| crystal | symmetry | functional | mass that the first step takes up as Mg [%] |
|---|---|---|---|
| ordered Mg$_{0.25}$Zn$_{0.75}$Te | I$\bar{4}$2m | r²SCAN | 10.0 |